Simulation summary

compound; space group; theory; total spin magnetic moment with spin-orbit coupling [μB per formula unit]
Pu3CdRb2O12; P1; DFT (r2SCAN); 1.87
HfCo2Sn2; Pmmn; DFT (r2SCAN); 0.69
Bi2Sc3; P4/m; r2SCAN+rVV10; 1.61
Sc6CuSb2; P-62m; DFT (r2SCAN); 5.34
Y2AuGe2; C2/m; DFT (r2SCAN); 0.32
Pu3ScCs2O12; R-3m; DFT (r2SCAN); 2.84
La5Si2Sb2; Cmce; r2SCAN+rVV10; 2.12